MgO(100) on a BaTe3(001) substrate
functional: r2SCAN+rVV10
work of separation (WoS): 0.24 J m⁻²
smallest cross-interface atomic separation: 3.03 Å
interface dipole potential step ΔV: -0.56 eV

Si2N2O(010) on a hexagonal BN(0001) substrate
functional: r2SCAN+rVV10
work of separation (WoS): 0.364 J m⁻²
smallest cross-interface atomic separation: 1.60 Å
interface dipole potential step ΔV: 0.407 eV

tetragonal BaTiO3(110) on an AlGaAs2(100) [zincblende (110)] substrate
functional: r2SCAN+rVV10
work of separation (WoS): 1.68 J m⁻²
smallest cross-interface atomic separation: 1.80 Å
interface dipole potential step ΔV: -1.74 eV

ThP(100) on a ZnSnP2(100) substrate
functional: r2SCAN+rVV10
remark: this method failed a lab check: work of separation
work of separation (WoS): 1.10 J m⁻²

Cu3Au(111) on Ta-ended Ta2B(001) (CuAl2 structure)
functional: r2SCAN+rVV10
interfacial cleavage energy: 4.03 J m⁻²
Wad (capped at 2γ_metal): 3.26 J m⁻²
Young contact angle θY: 0 degrees
interface spacing: 2.14 Å

P63mc GaN(10-10) on P42/nmc HfO2(101), fit 2
functional: r2SCAN+rVV10
work of separation (WoS): 1.62 J m⁻²
smallest cross-interface atomic separation: 1.92 Å
interface dipole potential step ΔV: 0.190 eV

CoGa(110) on a TiRu(100) substrate
functional: r2SCAN+rVV10
work of separation (WoS): 3.75 J m⁻²
smallest cross-interface atomic separation: 2.36 Å
Φ(CoGa) − Φ(TiRu): 0.91 eV

LaSn3(100) on a BaSnF6(01-12) substrate
functional: r2SCAN+rVV10
remark: this method failed a lab check: work of separation
work of separation (WoS): 1.47 J m⁻²

Tl(0001) on a SnS(100) substrate
functional: r2SCAN+rVV10
remark: this method failed a lab check: work of separation
work of separation (WoS): 0.51 J m⁻²

ZnPtF6(01-12) on a Si(110) substrate
functional: r2SCAN+rVV10
work of separation (WoS): 3.11 J m⁻²
smallest cross-interface atomic separation: 1.59 Å
interface dipole potential step ΔV: 1.74 eV

R-3m RbSmS2(10-11) on P4/nmm PrSF(001)
functional: r2SCAN+rVV10
work of separation (WoS): 0.42 J m⁻²
smallest cross-interface atomic separation: 2.90 Å
interface dipole potential step ΔV: -1.75 eV

TiC(100) on a PbZrO3(001) substrate
functional: r2SCAN+rVV10
remark: this method failed a lab check: work of separation
work of separation (WoS): 2.26 J m⁻²

NaN3(01-12) on a HfSiO4(101) substrate
functional: r2SCAN+rVV10
work of separation (WoS): 1.22 J m⁻²
smallest cross-interface atomic separation: 2.14 Å
interface dipole potential step ΔV: 0.27 eV

cubic La(111) on a TiSb2(112) substrate
functional: r2SCAN+rVV10
work of separation (WoS): 2.44 J m⁻²
smallest cross-interface atomic separation: 3.09 Å
Φ(La) − Φ(TiSb2): -1.31 eV

hexagonal C(0001) on a Ba2ZnBi2(110) substrate
functional: r2SCAN+rVV10
remark: this method failed a lab check: work of separation
work of separation (WoS): 0.37 J m⁻²

Fm-3m Au(111) on P-3m1 La2O3(0001)
functional: r2SCAN+rVV10
remark: this method failed a lab check: work of separation
work of separation (WoS): 0.80 J m⁻²

NbTe4(100) on an YPtSb(110) substrate
functional: r2SCAN+rVV10
remark: this method failed a lab check: work of separation
work of separation (WoS): 1.00 J m⁻²

F-43m ScAuSn(110) on Fm-3m PbTe(110), fit 2
functional: r2SCAN+rVV10
work of separation (WoS): 1.65 J m⁻²
smallest cross-interface atomic separation: 2.85 Å
interface dipole potential step ΔV: 0.406 eV

VRh3(100) on a TiN(100) substrate
functional: r2SCAN+rVV10
work of separation (WoS): 3.04 J m⁻²
smallest cross-interface atomic separation: 2.04 Å
Φ(VRh3) − Φ(TiN): 2.20 eV

hexagonal Co(0001) on a BAs(111)B substrate
functional: r2SCAN+rVV10
remark: this method failed a lab check: work of separation
work of separation (WoS): 2.77 J m⁻²

PtSn(10-10) on a BaMg2Bi2(0001) substrate
functional: r2SCAN+rVV10
remark: this method failed a lab check: work of separation
work of separation (WoS): 1.27 J m⁻²

I4/mmm K2HgO2(001) on Cmce P(010)
functional: r2SCAN+rVV10
work of separation (WoS): 0.29 J m⁻²
smallest cross-interface atomic separation: 3.44 Å
interface dipole potential step ΔV: -1.37 eV

Pb(111) on top of tugarinovite-structured WO2(111)
functional: r2SCAN+rVV10
interfacial cleavage energy: 0.79 J m⁻²
Wad (capped at 2γ_metal): 0.79 J m⁻²
Young contact angle θY: 47 degrees
interface spacing: 2.20 Å

ScSb(100) on a bcc W(110) substrate
functional: r2SCAN+rVV10
work of separation (WoS): 2.70 J m⁻²
smallest cross-interface atomic separation: 2.68 Å
Φ(ScSb) − Φ(W): -0.68 eV

CaF2(110) on an AlNbO4(20-1) substrate, fit 2
functional: r2SCAN+rVV10
work of separation (WoS): 0.460 J m⁻²
smallest cross-interface atomic separation: 2.16 Å
interface dipole potential step ΔV: -1.63 eV

CaI2(0001) on an YF3(101) substrate
functional: r2SCAN+rVV10
work of separation (WoS): 0.183 J m⁻²
smallest cross-interface atomic separation: 3.22 Å
interface dipole potential step ΔV: -0.126 eV

Ta(110) on an AlN(10-10) substrate
functional: r2SCAN+rVV10
remark: this method failed a lab check: work of separation
work of separation (WoS): 2.85 J m⁻²

Pm-3m MgAu(111) on Fd-3m LuIr2(111)
functional: r2SCAN+rVV10
work of separation (WoS): 2.93 J m⁻²
smallest cross-interface atomic separation: 2.62 Å
Φ(MgAu) − Φ(LuIr2): 0.368 eV

Fm-3m NaF(100) on R-3m Ba3As2O8(01-12)
functional: r2SCAN+rVV10
work of separation (WoS): 0.481 J m⁻²
smallest cross-interface atomic separation: 2.20 Å
interface dipole potential step ΔV: -0.448 eV

TaS2(0001) on a Cu2O(111) substrate
functional: r2SCAN+rVV10
remark: this method failed a lab check: work of separation
work of separation (WoS): 0.89 J m⁻²

Ag(100) on a NaYS2(10-14) substrate
functional: r2SCAN+rVV10
remark: this method failed a lab check: work of separation
work of separation (WoS): 0.757 J m⁻²

Pnma GeS(001) on Cm AlGa3N4(010) [wurtzite (11-20)]
functional: r2SCAN+rVV10
work of separation (WoS): 0.64 J m⁻²
smallest cross-interface atomic separation: 1.92 Å
interface dipole potential step ΔV: -0.40 eV